{"formula": "ZrTiSe4", "sg": "P2/m", "xc": "optB86b-vdW", "volume of the conventional unit cell [Å³]": 139.7, "number of atoms in the cell": 6}